Simulation summary

[r2SCAN+rVV10] BaCa2PbCl8 [P2/m]: unit-cell volume = 367.6 Å³, number of formula units Z = 1
[PET-MAD-S 1.6+D3(BJ) (machine-learned potential)] TiMo3S6Se2 [Cm]: volume of the conventional unit cell = 448.8 Å³, number of atoms in the cell = 24
[r2SCAN] TiV5Mo6 [Immm]: conventional cell volume (24 atoms) = 347.8 Å³, volume per atom = 14.49 Å³
[r2SCAN] Zr6Sn2O [Fm-3m]: unit cell volume = 723.3 Å³, number of formula units Z = 4, volume per atom = 20.09 Å³
[PET-OMAD-S (machine-learned potential)] Ag2Al [P21/m]: volume of the conventional unit cell = 96.98 Å³, number of formula units Z = 2, volume per atom = 16.16 Å³
[r2SCAN] CaNi5P2 [Immm]: unit cell volume (Z = 2) = 205.3 Å³
[r2SCAN] BaCaSn [Pnma]: unit-cell volume = 457.8 Å³, number of formula units Z = 4, volume per atom = 38.15 Å³
[HISS] Ca3Cd2Sb4 [C2/m]: unit cell volume = 525.3 Å³, number of atoms in the cell = 18, volume per atom = 29.18 Å³
[r2SCAN+U] BaCo2O3(CO3) [P-3]: cell volume V (Z = 2) = 248.6 Å³, volume per atom = 12.43 Å³
[r2SCAN+rVV10] La5GeS4 [I4/m]: volume of the conventional unit cell = 527.6 Å³, number of atoms in the cell = 20, volume per atom = 26.38 Å³
[PET-MAD-S 1.6 (machine-learned potential)] LaAg2Pb2 [I4/mmm]: unit cell volume (Z = 2) = 261.7 Å³
[r2SCAN] RbGdO2 [R-3m]: unit cell volume (hexagonal axes, Z = 3) = 212.5 Å³
[PBEsol] In4SnTe5 [I4/mmm]: unit cell volume = 592.4 Å³, number of atoms in the cell = 20, volume per atom = 29.62 Å³
[r2SCAN] BaLuTe2F [P4/mmm]: unit cell volume = 153.4 Å³, number of formula units Z = 1
[r2SCAN+D3(BJ)-ATM] Sr3Lu4O9 [R32]: unit cell volume (hexagonal axes) = 729.8 Å³, number of atoms in the cell = 48
[PET-OMat-S (machine-learned potential)] Sr3Li2Fe2O5Se2 [I4/mmm]: unit cell volume = 445.8 Å³, number of formula units Z = 2
[r2SCAN] DyNi4B [P6/mmm]: unit-cell volume (Z = 2) = 144.8 Å³
[PBEsol] NiSe2 (nickel diselenide) [C2/m]: unit cell volume = 310.0 Å³, number of atoms in the cell = 18, volume per atom = 17.22 Å³
[HISS] triclinic CaGe2O5: conventional cell volume = 179.8 Å³, number of atoms in the cell = 16
[r2SCAN] La3ZnGa2 [P4/mmm]: volume of the unit cell = 160.7 Å³, number of formula units Z = 1, volume per atom = 26.78 Å³
[LDA] HfN (hafnium nitride) [P63/mmc]: unit cell volume = 44.58 Å³, number of formula units Z = 2, volume per atom = 11.14 Å³
[PBEsol] ScInMnSe3 [Cmcm] (remark: not the ground state): conventional cell volume = 539.0 Å³, number of formula units Z = 4
[PBEsol] Rb2H2Te [C2/c]: cell volume (20 atoms) = 596.1 Å³
[r2SCAN] Nb2V3Ge [R-3m]: unit cell volume (hexagonal axes, 18 atoms) = 270.0 Å³